digallium pentatelluride in No. 87, substitutional N on the Te site (NTe), 8h site at (0.19, 0.33, 0) | r2SCAN+rVV10 with HSE06 band edges | transition level above valence band (0/-1): 0.01 eV | transition level below conduction band (0/-1): 1.50 eV
K2GeF6 in P-3m1, interstitial H | r2SCAN with HSE06 band edges | transition level above valence band (+1/-1): 6.27 eV | transition level below conduction band (+1/-1): 2.47 eV
amorphous Zr2Al2O7, interstitial Co, mean over sites | HSE (remark: this method failed its lab check; a learned potential made the glass) | transition level above valence band (+1/0): 4.36 eV | transition level below conduction band (+1/0): 0.91 eV
ZnSe2O5 in Pbcn, F on O's site, site 4c at 0 0.43 0.25 | r2SCAN with HSE06 band edges | transition level above valence band (+1/0): 2.47 eV | transition level below conduction band (+1/0): 1.94 eV | transition level above valence band (0/-1): 2.56 eV | transition level below conduction band (0/-1): 1.85 eV
α-strontium metasilicate, substitutional F on the O site (FO), site (0.22, 0.41, 0.38), multiplicity 8, Wyckoff letter f | HSE | transition level above valence band (+1/-1): 5.02 eV | transition level below conduction band (+1/-1): 1.40 eV
beta-dicalcium silicate, substitutional Mn on the Ca site (MnCa) | HSE (remark: further charges may be stable) | transition level above valence band (+2/+1): 0.14 eV | transition level below conduction band (+2/+1): 6.50 eV | transition level above valence band (+1/0): 1.74 eV | transition level below conduction band (+1/0): 4.90 eV | transition level above valence band (0/-3): 6.45 eV | transition level below conduction band (0/-3): 0.20 eV
Ag2Al2TeSe3 in No. 5, substitutional Si on the Al site (SiAl) | HSE | transition level above valence band (+1/-1): 1.95 eV | transition level below conduction band (+1/-1): 0.24 eV
Li2B6O9F2 in Cc, O on F's site, site 4a at 0.27 0.36 0.15 | r2SCAN with HSE06 band edges | transition level above valence band (0/-1): 2.46 eV | transition level below conduction band (0/-1): 5.65 eV